First-principles data

At the GGA-PBEsol level, LiBeP in P63/mmc shows a conventional cell volume (Z = 2) of 81.44 Å³. At the r²SCAN level, V2Rh3In in P4/mmm shows a unit cell volume of 87.60 Å³ and a number of formula units Z of 1. At the r²SCAN+rVV10 level, Pt5NiAs in P4/mmm shows a conventional cell volume (7 atoms) of 107.1 Å³ and a volume per atom of 15.29 Å³. According to rigid-ion Morse (force field), SnSi3O8 in Cmmm has a unit cell volume of 220.6 Å³, a number of formula units Z of 2 and a volume per atom of 9.191 Å³.